Calculated properties

LuZn3N3 in P63/mmc, hexagonal
functional: r²SCAN
conduction-band effective mass parallel to the ab plane: 0.14 m0
electron m* (∥ c): 0.17 m0